{"compound": "AgCuMgSiSe4", "space_group": "I-4, no. 82", "method": "r²SCAN+SOC", "volume of the unit cell (Z = 2) [Å³]": 375.4}
{"compound": "AuZnCuSiTe4", "space_group": "I-4, no. 82", "method": "r²SCAN+rVV10", "cell volume V [Å³]": 439.4, "number of formula units Z": 2, "volume per atom [Å³]": 27.46}
{"compound": "Al5As3PSb", "space_group": "Cm, no. 8", "method": "MACE-MPA-0 (machine-learned potential)", "unit cell volume [Å³]": 476.0, "number of formula units Z": 2}
{"compound": "RuLaLi2O6", "space_group": "Fm-3m, no. 225", "method": "BEEF-vdW", "unit cell volume (Z = 4) [Å³]": 608.2, "volume per atom [Å³]": 15.21}